Task: estimate the r2SCAN+D4 result for GeP (Fm-3m).
Answer: magnetic moment 0.00 μB/formula unit

Q: What does DFT-PBE give for Ni3Ge (I4/mmm)?
A: The magnetic moment is 0.00 μB/formula unit.

Q: What does DFT (LDA) give for corundum-type V2O3 (R-3c) (remark: other calculations of this phase find no net moment)?
A: The magnetic moment is 2.12 μB/formula unit.

Q: What does SOGGA give for Hf3Cr2In3 (Immm) (remark: not the ground state)?
A: The magnetic moment is 5.18 μB/formula unit.

Q: What does HSEsol give for Pb2TiVO6 (P4/mmm) (remark: another spin order may be lower)?
A: The magnetic moment is 1.0 μB/formula unit.

Q: What does DFT-HSE06 give for FePt3 (I4/mmm)?
A: The magnetic moment is 4.77 μB/formula unit.

Task: estimate the DFT-r2SCAN result for Pr5W10Si10C3 (Cmmm) (remark: 4f moments left out).
Answer: magnetic moment 0.00 μB/formula unit

Q: What does DFT-HSE06 give for HfAu2 (I4/mmm)?
A: The magnetic moment is 0.28 μB/formula unit.

Q: What does DFT-r2SCAN give for Ta3Mn8Cd (P3m1) (remark: doubtful; another spin order may be lower)?
A: The magnetic moment is 7.65 μB/formula unit.

Q: What does DFT-r2SCAN give for MnO3 (Ama2)?
A: The magnetic moment is 0.00 μB/formula unit.

Q: What does r2SCAN+D4 give for CdF2·2H2O (C2/m)?
A: The magnetic moment is 0.00 μB/formula unit.

Q: What does r2SCAN0 give for spinel ZnGa2O4 (Fd-3m)?
A: The magnetic moment is 0.00 μB/formula unit.

Q: What does DFT-r2SCAN give for Ti5CN4 (C2/m)?
A: The magnetic moment is 0.00 μB/formula unit.

Task: estimate the DFT (LDA) result for VCr2Co6Al3 (Immm) (remark: another spin order may be lower).
Answer: magnetic moment 8.04 μB/formula unit

Q: What does DFT-PBEsol give for KNaSc2O4 (R-3m)?
A: The magnetic moment is 0.00 μB/formula unit.

Q: What does DFT-r2SCAN give for La7BiP3S3 (R3)?
A: The magnetic moment is 0.00 μB/formula unit.

Task: estimate the DFT-PBE result for MnV2F6 (P42/mnm).
Answer: magnetic moment 1.00 μB/formula unit

Q: What does r2SCANh give for BaO3 (Aea2)?
A: The magnetic moment is 0.00 μB/formula unit.

Task: estimate the DFT-r2SCAN result for UReCN (Pnma).
Answer: magnetic moment 1.83 μB/formula unit

Task: estimate the DFT-r2SCAN result for Y2Zr4O11 (Cm).
Answer: magnetic moment 0.00 μB/formula unit

Q: What does r2SCAN+rVV10 give for CoSeBr (Pmmn) (remark: the magnetic order is undecided)?
A: The magnetic moment is 0.0 μB/formula unit.

Task: estimate the r2SCAN+U result for NiSc2O5 (Cmcm) (remark: the magnetic order is undecided).
Answer: magnetic moment 0.00 μB/formula unit

Q: What does DFT (LDA) give for FeCr2S4 (Fd-3m)?
A: The magnetic moment is 2.03 μB/formula unit.

Task: estimate the r2SCAN+U result for RbNiF3 (P63/mmc) (remark: the magnetic order is undecided).
Answer: magnetic moment 2.0 μB/formula unit